monoclinic InCrS2 (Cm, monoclinic) by r2SCAN → dNN(Cr–S) 2.40 angstrom, dNN(In–S) 2.73 angstrom
triclinic RbFeSi3O8 (P-1, triclinic) by r2SCAN+U → electron effective mass mn* (density of states) 25 m₀, NC (300 K) 3.2e+21 cm⁻³, spacing of the two lowest conduction bands in the spin channel of the CBM 0.05 eV, valence-band hole effective mass 11 m₀, density-of-states mass md* for holes 11 m₀, effective valence band density of states (300 K) 8.7e+20 cm⁻³
rhombohedral Cd4ZnTe5 (R3m, rhombohedral), V_Te, site at 0 0 0.15, multiplicity 3, Wyckoff letter a by HSE06 (remark: further charges may be stable) → (2+/0) level relative to the valence band maximum 1.04 eV, (2+/0) level's depth below the conduction band minimum 0.53 eV
β-Si3N4, B_Si–Mg_Si by HSE06 → complex binding energy (EF at midgap, energy cost of separating the pair) -1.09 eV, complex binding energy (EF at the CBM, energy cost of separating the pair) -1.09 eV, complex binding energy (neutral pair from neutral constituents, energy cost of separating the pair) 0.95 eV
orthorhombic TiFe14Si (Cmmm, orthorhombic) by r2SCAN → atomic volume 11.8 Å³ per atom
ZnNiAl4O8 (R3m) by r2SCAN+U → mean Bader effective charge QB of Zn 1.33 e, mean Bader effective charge QB of Ni 1.33 e, mean Bader effective charge QB of Al 2.58 e, mean Bader effective charge QB of O -1.63 e
tetragonal RbTaN2 (I-42d, tetragonal) by r2SCAN → average electron effective mass 0.69 m₀
VFeNiGa (I-4m2) by r2SCAN → elastic modulus c11 331 GPa, elastic modulus c12 68.8 GPa, elastic modulus c13 163 GPa, elastic modulus c33 228 GPa, elastic modulus c44 133 GPa, elastic modulus c66 47.0 GPa